{"formula": "Pb5Se3Te2", "sg": "R3m", "xc": "HSE06 hybrid DFT", "volume of the unit cell (hexagonal axes) [Å³]": 1245, "number of formula units Z": 3}
{"formula": "RbK₆Mo₃O₁₃", "sg": "P1̄, triclinic", "xc": "r2SCAN+U", "volume of the unit cell (Z = 2) [Å³]": 884.1}
{"formula": "Mo₃ReS₆Se₂", "sg": "P3m1, trigonal", "xc": "PBE+D3(BJ)", "unit-cell volume (Z = 1) [Å³]": 213.3}
{"formula": "Li₄ZnN₂", "sg": "R3̄m, rhombohedral", "xc": "PET-OMAD-S+D3(BJ) (machine-learned potential)", "unit cell volume (hexagonal axes, 21 atoms) [Å³]": 201.2}